First-principles data

DFT-LDA gives tetragonal Cs$_2$PbCl$_2$At$_2$ [I4/mmm, no. 139] a conventional cell volume (Z = 2) of 574.1 Å³.

B3LYP gives downeyite (selenious anhydride) a volume of the conventional unit cell of 403.4 Å³ and a number of atoms in the cell of 24.

GGA-PBEsol predicts that orthorhombic RuN$_2$ (ruthenium dinitride) [Pnnm, no. 58] has a unit cell volume (Z = 2) of 52.69 Å³.

GGA-PBEsol gives InCuSc2O4 [P-6m2] a unit cell volume (Z = 1) of 107.3 Å³ and a volume per atom of 13.41 Å³.

r2SCAN+rVV10 predicts that triclinic Sn$_4$As$_2$Se [P$\bar{1}$, no. 2] has a cell volume (Z = 2) of 349.2 Å³.

r2SCAN+rVV10 gives orthorhombic AgAl$_4$Te$_7$ (silver aluminum telluride) [Pmn2$_1$, no. 31] a unit cell volume (24 atoms) of 840.2 Å³.

r2SCAN+rVV10 predicts that Mo3C2 [Immm] has a unit-cell volume (Z = 2) of 115.6 Å³ and a volume per atom of 11.56 Å³.

r²SCAN predicts that orthorhombic WMoC (tungsten molybdenum carbide) [Pna2$_1$, no. 33] has a volume of the unit cell of 149.0 Å³ and a number of atoms in the cell of 12.

GGA-PBEsol gives monoclinic Mg$_2$ZrCrN$_4$ (magnesium zirconium chromium nitride) [P2/m, no. 10] a unit cell volume (8 atoms) of 81.46 Å³ and a volume per atom of 10.18 Å³.

r²SCAN predicts that monoclinic LaScO$_3$ (lanthanum scandium oxide) [C2/m, no. 12] has a cell volume of 291.0 Å³ and a number of atoms in the cell of 20.

r2SCAN+rVV10 predicts that NaGaThCl6 [P42nm] has a unit cell volume of 548.5 Å³ and a number of atoms in the cell of 18.

GGA-PBE gives orthorhombic Sr-Pb compound SrPb [Cmcm, no. 63] a conventional cell volume (Z = 4) of 299.6 Å³ and a volume per atom of 37.46 Å³.

GGA-PBE predicts that SnGeSi10 [P1] has a unit cell volume of 261.6 Å³ and a number of formula units Z of 1.

r²SCAN predicts that tetragonal Ti-Pd compound TiPd [P4/mmm, no. 123] has a conventional cell volume (2 atoms) of 30.86 Å³.

PET-MAD-S 1.6 (machine-learned potential) predicts that monoclinic K$_2$MgGeSe$_2$S$_2$ [C2, no. 5] has a unit cell volume of 409.6 Å³ and a number of formula units Z of 2.

GGA-PBEsol predicts that tetragonal Au-Ag-Sn compound Au$_2$AgSn [P4/mmm, no. 123] has a unit-cell volume of 74.80 Å³, a number of atoms in the cell of 4 and a volume per atom of 18.70 Å³.

r²SCAN gives monoclinic Hf$_2$B (hafnium boride) [C2/m, no. 12] a unit cell volume of 578.5 Å³ and a number of formula units Z of 12.

rev-vdW-DF2 gives cubic NSe$_2$ [Im$\bar{3}$, no. 204] a unit-cell volume (Z = 12) of 817.1 Å³.

r²SCAN predicts that hexagonal Nb-Ni-Zn compound Nb$_2$NiZn$_3$ [P6$_3$/mmc, no. 194] has a conventional cell volume of 170.4 Å³ and a number of atoms in the cell of 12.

r2SCAN+D3(BJ) predicts that triclinic Y$_6$C$_3$Br$_4$Cl$_2$ [P$\bar{1}$, no. 2] has a unit-cell volume of 346.5 Å³ and a number of formula units Z of 1.

r²SCAN gives orthorhombic LaAu$_2$Si$_2$ (lanthanum gold silicide) [Fmmm, no. 69] a conventional cell volume of 391.8 Å³ and a number of atoms in the cell of 20.

PET-OMAD-S (machine-learned potential) predicts that trigonal RbAu$_3$Se$_2$ (rubidium gold selenide) [P$\bar{3}$m1, no. 164] has a conventional cell volume of 167.6 Å³, a number of atoms in the cell of 6 and a volume per atom of 27.94 Å³.

PET-OMat-S+D3(BJ) (machine-learned potential) predicts that cubic Mg$_3$HgTe$_4$ (magnesium mercury telluride) [P$\bar{4}$3m, no. 215] has a cell volume V of 268.0 Å³ and a number of formula units Z of 1.

r²SCAN predicts that tetragonal RbSbV$_2$O$_6$ [I$\bar{4}$2m, no. 121] has a conventional cell volume of 228.0 Å³ and a number of atoms in the cell of 20.